Computed values

When tetragonal Sc-Pd-In compound Sc12PdIn3 (#123) is calculated with r²SCAN, the unit cell volume (16 atoms) is 360.2 Å³ and the volume per atom is 22.51 Å³. When orthorhombic Ti-Au-Zn compound Ti5Au6Zn (#71) is calculated with r²SCAN, the unit cell volume is 403.9 Å³ and the number of formula units Z is 2. We ran r²SCANh on rhombohedral lanthanum protactinium telluride LaPaTe4 (#166) and found that its unit cell volume (hexagonal axes) is 629.5 Å³, its number of formula units Z is 3 and its volume per atom is 34.97 Å³. When Pd4Ni (Immm) is calculated with GGA-PBEsol, the unit cell volume (10 atoms) is 138.6 Å³. We ran GFN1-xTB (tight binding) on orthorhombic ordered GaP0.5As0.25Sb0.25 (#25) and found that its unit cell volume (8 atoms) is 194.4 Å³. When trigonal zinc telluride (#156) is calculated with CHGNet 0.3.0+D3(BJ) (machine-learned potential), the unit cell volume (Z = 10) is 565.5 Å³ and the volume per atom is 28.28 Å³. We ran vdW-DF3-opt2 on monoclinic scandium tin telluride Sc2SnTe4 (#12) and found that its unit cell volume (14 atoms) is 441.8 Å³. When monoclinic Au2As2SeS (#7) is calculated with rev-vdW-DF2, the unit cell volume is 273.7 Å³ and the number of formula units Z is 2. We ran HSE on tetragonal lithium manganese arsenide LiMnAs (#129) and found that its unit cell volume is 109.5 Å³ and its number of atoms in the cell is 6. When orthorhombic ordered PbZr0.5Ti0.5O3 (#38) is calculated with SevenNet-0 (machine-learned potential), the unit cell volume is 289.6 Å³, the number of atoms in the cell is 20 and the volume per atom is 14.48 Å³. When cubic Ag-Cu compound AgCu (#221) is calculated with LAK, the unit cell volume (2 atoms) is 31.69 Å³. We ran r²SCAN on Cr3FeRh12 (P4/mmm) and found that its unit cell volume (16 atoms) is 216.6 Å³ and its volume per atom is 13.54 Å³. When Al8C2S7O (Cm) is calculated with HSE, the unit cell volume is 668.7 Å³, the number of formula units Z is 2 and the volume per atom is 18.57 Å³. When cubic Li-Ni-Al compound LiNiAl2 (#225) is calculated with GGA-PBEsol, the unit cell volume (16 atoms) is 198.6 Å³ and the volume per atom is 12.41 Å³. We ran GGA-PBEsol on MnAu5 (Cmmm) and found that its unit cell volume (12 atoms) is 199.1 Å³. We ran HSE on tetragonal Pt-Ni-Au compound Pt3Ni2Au (#123) (remark: doubtful) and found that its unit cell volume is 86.93 Å³, its number of formula units Z is 1 and its volume per atom is 14.49 Å³. We ran rigid-ion Morse (force field) on monoclinic magnesium zinc oxide Mg3ZnO4 (#12) and found that its unit cell volume is 150.5 Å³ and its number of formula units Z is 2. When monoclinic Sc3Se2S2 (#12) is calculated with r²SCAN, the unit cell volume is 312.7 Å³ and the number of atoms in the cell is 14. We ran GGA-PBEsol on YNbO4 (I41/amd) and found that its unit cell volume is 344.6 Å³ and its number of atoms in the cell is 24. When orthorhombic GaHBr (#71) is calculated with GGA-PBEsol, the unit cell volume is 300.7 Å³, the number of formula units Z is 4 and the volume per atom is 25.06 Å³. We ran r²SCAN+D3(BJ) on trigonal Lu2CAt2 (#164) and found that its unit cell volume (Z = 1) is 133.5 Å³ and its volume per atom is 26.69 Å³. We ran PET-OMat-S (machine-learned potential) on rhombohedral Al-Mo-W compound Al2Mo3W2 (#166) and found that its unit cell volume (hexagonal axes) is 330.1 Å³ and its number of formula units Z is 3. We ran PET-OMAD-S+D3(BJ) (machine-learned potential) on monoclinic zirconium platinum sulfide ZrPtS4 (#12) and found that its unit cell volume is 223.5 Å³ and its number of formula units Z is 2. We ran r²SCAN on A15 V3Sn (Pm-3n) and found that its unit cell volume is 120.2 Å³, its number of atoms in the cell is 8 and its volume per atom is 15.03 Å³. We ran GGA-PBEsol on tetragonal Mg-Ag-In compound Mg8Ag3In3 (#123) and found that its unit cell volume is 288.0 Å³ and its number of formula units Z is 1. When NaCl-type chromium(II) telluride is calculated with r²SCAN, the unit cell volume is 188.4 Å³ and the number of atoms in the cell is 8. We ran GGA-PBEsol on body-centered tetragonal zinc monoxide and found that its unit cell volume (Z = 4) is 99.60 Å³ and its volume per atom is 12.45 Å³. When trigonal lanthanum silver indium oxide LaAg2InO4 (#164) is calculated with HSE, the unit cell volume is 137.9 Å³ and the number of atoms in the cell is 8. When A15 V3Au (Pm-3n) is calculated with GGA-PBE, the unit cell volume is 115.5 Å³ and the number of atoms in the cell is 8. When orthorhombic CaBi2Te2S2 (#62) is calculated with rev-vdW-DF2, the unit cell volume (28 atoms) is 801.1 Å³. We ran GGA-PBEsol on rhombohedral Na-Ag-Bi compound NaAg4Bi2 (#166) and found that its unit cell volume (hexagonal axes, 21 atoms) is 476.7 Å³. When tetragonal Cs2ZrClBr5 (#107) is calculated with HSE, the unit cell volume (18 atoms) is 680.6 Å³.